With hybrid DFT (HSE06), we obtain for Ga2AlPAs2 [P3m1] (at p = 3 GPa) a computed band gap Eg of 1.92 eV.
With DFT (r2SCAN), we obtain for Zr2TiAl [Fm-3m] a magnetization of 0.36 T and a spin polarization at EF of -39 %.
Calculations on BaPd2Se4 [P2_1/m] with r²SCAN+SOC (remark: The undoped crystal's own electrons and holes change the coefficient by 10 μV/K or more up to 10¹⁸ per cm³ at 600 K and up to 10¹⁹ at 900 K, and the second set's often at heavier doping and lower temperature too. Those values, of which some even have their sign reversed, hang on the gap, and on giving electrons and holes the same relaxation time. r2SCAN usually makes a gap too narrow. HSE06 gives these bands a gap of 1.09 eV) yield an intrinsic conductivity normalised by the scattering time τ along the axis of highest σ at 600 K of 0.017 ×10¹⁸ per Ω m s, an intrinsic conductivity normalised by the scattering time τ along the axis of highest σ at 900 K of 0.26 ×10¹⁸ per Ω m s, a second-highest principal conductivity over scattering time at 600 K without doping of 0.0081 ×10¹⁸ per Ω m s, a second-highest principal conductivity over scattering time at 900 K without doping of 0.13 ×10¹⁸ per Ω m s, an electrical conductivity divided by relaxation time (undoped, third-best conducting axis, 600 K) of 0.0077 ×10¹⁸ per Ω m s and an electrical conductivity divided by relaxation time (undoped, third-best conducting axis, 900 K) of 0.12 ×10¹⁸ per Ω m s.
With r²SCAN+rVV10 with HSE06 band edges, we obtain for the point defect Te_{Sb} in Ba5Sb4 [Cmce] (8d site (0.2, 0, 0)) an unpaired electron count at charge +1 of 0.00, an unpaired electron count at charge 0 of 1 and an unpaired electron count at charge -1 of 0.00.
With r²SCAN+rVV10, we obtain for Sn0.05Se0.95 glass (remark: a learned potential made the glass; this method failed its lab check; its conductivities tend to be low) a kAF (T = 600 K) of 0.130 W/m·K.
With r²SCAN with HSE06 band edges, we obtain for the point defect O_{i} in double perovskite La2ZnPtO6 (remark: further charges may be stable) a 0–0 transition energy for hole capture starting from charge state -2 of 1.95 eV and a ΔEb (classical, nonradiative hole capture, q = -2) of 0.21 eV.
Calculations on MgRuO4 [I41md] with DFT (r2SCAN) yield a bulk modulus of 168 GPa.
Calculations on MgHf2Ni4Al [P-3m1] (+1% biaxial strain in the (10-10) plane) with DFT-PBEsol yield a DOS within ~0.2 eV of EF of 0.629 states/eV per atom, an E(ε) − E(0) of 1.897 meV atom⁻¹ and a mean in-plane stress (negative in compression) of 2.239 GPa.
With DFT (r2SCAN), we obtain for Ta5Mn [C2/m] a C_abs/V of a small sphere in water (400–700 nm) of 12 μm²/μm³ and a C_abs/V of a small sphere in water (700–1350 nm) of 4.8 μm²/μm³.
Calculations on SrCuAsF [P4/nmm] with DFT (r2SCAN) yield a Cu–As nearest-neighbor distance of 2.43 Å and a Sr–F nearest-neighbor distance of 2.48 Å.
With DFT-PBEsol, we obtain for Ga3AlN2P2 [Cm] (uniaxial [010] strain of +0.75%) a lowest q = 0 optical phonon frequency ν_opt (minus sign if imaginary) of 77.86 cm^-1.
With DFT (r2SCAN), we obtain for Sc4CPSe2 [P2/m] an elastic tensor component C46 of 12.7 GPa.
Calculations on Ga3AlBAs5 [R3m] with DFT-PBEsol yield a volume of 20.9 Å^3/atom.
With r²SCAN+rVV10, we obtain for cubic PbTe (100) on a cubic SnTe (100) substrate a work of separation W_sep of 0.689 J m⁻², a shortest nearest-neighbour distance across the interface of 3.18 Å and an interface dipole potential of -0.143 eV.
With DFT (r2SCAN), we obtain for SrMgAg [P-62m] a C_abs/V of a small sphere in water (400–700 nm) of 38 μm²/μm³ and a C_abs/V of a small sphere in water (700–1350 nm) of 4.1 μm²/μm³.
With DFT (r2SCAN), we obtain for ScRhCuSi2 [I-4m2] a spectral position of the reflectivity minimum of 420 nm and a reflectivity at the dip of 37 %.
With r²SCAN+rVV10, we obtain for TlMgPuCl6 [P-31c] a site-projected magnetic moment of Pu of 4.71 Bohr magnetons.
With vdW-DF, we obtain for ZrSnSe4 [P2/m] (remark: doubtful: it includes the strain energy of another functional's geometry) a formation energy from the elements of -0.79 eV atom⁻¹.
Calculations on TlPbYBr6 [P-31c] with r²SCAN+rVV10 yield an ab-plane hole mass of 0.95 m_e and a hole effective mass along [001] of 1.5 m_e.
Calculations on TiTaMn2 [P4/mmm] with DFT (r2SCAN) yield a titanium electric field gradient (Vzz) of 0.39 ×10²¹ V/m², a η of the EFG at Ti of 0.00, an absolute value of the nuclear quadrupole coupling constant of titanium of 2.35 MHz, a highest Ti NQR frequency of 0.504 MHz, a tantalum electric field gradient (Vzz) of -2.80 ×10²¹ V/m² and a η of the EFG at Ta of 0.00.
With DFT (r2SCAN), we obtain for ZrTiSbAs [P-6m2] an interband part of Im ε(ω) at a photon energy of 0.5 eV of 53, an interband part of Im ε(ω) at a photon energy of 0.75 eV of 40, an interband part of Im ε(ω) at a photon energy of 1 eV of 32, an interband part of Im ε(ω) at a photon energy of 1.25 eV of 25, an interband part of Im ε(ω) at a photon energy of 1.5 eV of 20 and an interband part of Im ε(ω) at a photon energy of 2 eV of 18.
Calculations on C11H11FN2OS [P-1] with r²SCAN+rVV10 yield an average QTAIM charge of C of 0.30 e, an average QTAIM charge of H of 0.11 e, an average QTAIM charge of O of -1.22 e, an average QTAIM charge of N of -1.27 e, an average QTAIM charge of S of -0.07 e and an average QTAIM charge of F of -0.70 e.
With hybrid DFT (HSE06), we obtain for Mn(SeO4)2 [C2/m] a computed Eg (direct) of 3.54 eV.
Calculations on MnFe5(PO4)6 [P1] with r²SCAN+U yield an effective DOS Nv (T = 300 K) of 3e+20 cm⁻³, a splitting between the top valence band and the next same-spin band of 0.65 eV and a separation of the valence-band edges of the two spin channels of 0.72 eV.
Calculations on NiCo2Te6 [P-31m] with hybrid DFT (HSE06) yield a computed band gap Eg of 0.00 eV.
With DFT (LDA), we obtain for TaW2MoAs6 [Cm] a DOS within ~0.4 eV of EF of 0.425 states/eV per atom.
With hybrid DFT (HSE06), we obtain for copper vanadium telluride [P-43m] a computed band gap Eg of 1.25 eV.
Calculations on ZnGaAlO4 [Imma] (evaluated at temperature T = 600 K) with DFT (r2SCAN) yield a κ_lat (a axis) of 11 W/m·K, a b-axis lattice thermal conductivity of 11 W/m·K and a κ_lat (c axis) of 10 W/m·K.
With DFT (r2SCAN), we obtain for BaRu4B4 [P42/n] an elastic tensor component C11 of 281 GPa, an elastic tensor component C12 of 154 GPa, an elastic tensor component C13 of 164 GPa, an elastic tensor component C33 of 371 GPa, an elastic tensor component C44 of 104 GPa and an elastic tensor component C66 of 101 GPa.
Calculations on FeCo7 [Cmmm] with MEAM (force field) yield a lowest q = 0 optical phonon frequency ν_opt (minus sign if imaginary) of 127.7 cm^-1.
Calculations on the point defect H_{i} (q = 0) in Pt2B [Fddd] (24-atom supercell, B-rich conditions) with rev-vdW-DF2 (remark: doubtful: it includes the strain energy of another functional's geometry) yield a defect formation energy of 0.66 eV.
Calculations on SrTcAs2 [Imm2] with DFT (r2SCAN) yield a volume of 22.4 Å^3/atom.